formula  symmetry  case  theory  remark  result
GaAs  -  electrons  r2SCAN with spin–orbit coupling  -  Seebeck coefficient (1e+18 cm⁻³ doping, 900 K) -347 uV/K; Seebeck coefficient (1e+19 cm⁻³ doping, 900 K) -220 uV/K; Seebeck coefficient (1e+20 cm⁻³ doping, 900 K) -175 uV/K
monoclinic Y₄Mg₃Ru₂  P2/m  -  r2SCAN  -  elastic stiffness C44 35.3 GPa; elastic stiffness C55 25.5 GPa; elastic stiffness C66 31.7 GPa; elastic stiffness C15 2.0 GPa; elastic stiffness C25 3.3 GPa; elastic stiffness C35 0.1 GPa
rhombohedral Zn₃Al₂O₆  R3m  neutral Zn-site vacancy (VZn) (site 1 of 3), 44-atom cell, from the pure elements  MACE-MPA-0 (machine-learned potential)  -  defect formation energy 4.69 eV
tetragonal Ba₂RhPt₃Sb₄  P4̄m2  -  r2SCAN  -  Ba-site Vzz 1.22 ×10²¹ V/m²; Ba quadrupolar asymmetry parameter ηQ 0.48; magnitude of CQ(Ba) 6.95 MHz; highest Ba NQR frequency 3.61 MHz; Rh-site Vzz 2.02 ×10²¹ V/m²; Rh quadrupolar asymmetry parameter ηQ 0.00
amorphous InGaZnO4  -  Re on In's site  HSE06  this method missed its lab check; a learned potential made the glass; only 3 of 6 sites gave a value  spread (1σ) across sites of the vertical defect level above Ev for charge 0 to +1 1.12 eV
CoCuO4  I41md  -  SCAN+rVV10  doubtful: it includes the strain energy of another functional's geometry  enthalpy of formation -0.79 eV per atom
trigonal CuIr₂O₆  P321  -  r2SCAN+U  -  N(EF) with SOC 0.62 per eV per atom
monoclinic NaHgMnCl₅  C2/c  -  r2SCAN+U+rVV10  -  largest local spin moment inside an integration sphere 4.31 Bohr magnetons
orthorhombic MgZrIr  Pnma  -  r2SCAN  -  bare Drude plasma energy 3.95 eV; minimum Drude plasma frequency over polarization directions 3.35 eV; energy of the lowest-lying plasmon 14.96 eV; solar energy absorption of an opaque layer 46 %; visible light transmission (VLT) through a 10 nm film 24 %; width of the energy range where the principal components of Re ε differ in sign 0.00 eV
tetragonal GeS₂  I4̄2d  holes  r2SCAN with spin–orbit coupling  -  Seebeck coefficient (1e+18 cm⁻³ doping, 900 K) 825 uV/K; Seebeck coefficient (1e+19 cm⁻³ doping, 900 K) 627 uV/K; Seebeck coefficient (1e+20 cm⁻³ doping, 900 K) 429 uV/K; Seebeck coefficient (1e+21 cm⁻³ doping, 900 K) 232 uV/K
tetragonal LaPtAs  I4₁md  -  r2SCAN  doubtful  lowest optical phonon frequency at Γ (imaginary shown as negative) 37.08 cm^-1
tetragonal Zr₂FePdBi₂  I4̄2d  at 600 K  r2SCAN  -  third- to second-order force ratio F3/F2 in percent at classical thermal displacements 19; percentage share of four-phonon interactions in the scattering of heat-conducting phonons 6; 100 × κC/(κP + κC) 7
rhombohedral Tl₂BiInCl₆  R3  -  r2SCAN+rVV10  -  n-type DOS effective mass 2.7 m₀; CB effective density of states at room temperature 1.1e+20 per cm³; E_CB2 − E_CB1 0.38 eV; hole eff. mass 0.94 m₀; hole density-of-states effective mass 0.89 m₀; valence-band effective DOS at room temperature 2.1e+19 per cm³
orthorhombic Co₄NiPt₃  Immm  -  r2SCAN  -  electronic DOS at the Fermi energy 0.77 per eV per atom
orthorhombic RbNa₂BO₃  Pmmn  native O interstitial (Oᵢ)  HSE06  further charges may be stable  transition level ε(0/−1) measured from the VBM 2.48 eV; transition level ε(0/−1) measured down from the CBM 2.37 eV; transition level ε(−1/−2) measured from the VBM 3.31 eV; transition level ε(−1/−2) measured down from the CBM 1.54 eV
DyMoO4Cl  C2/m  Mo on Dy's site  r2SCAN with HSE06 band edges  -  N_unpaired (excluding 4f, q = +3) 0.00; N_unpaired (excluding 4f, q = +2) 1; N_unpaired (excluding 4f, q = +1) 2; N_unpaired (excluding 4f, q = 0) 3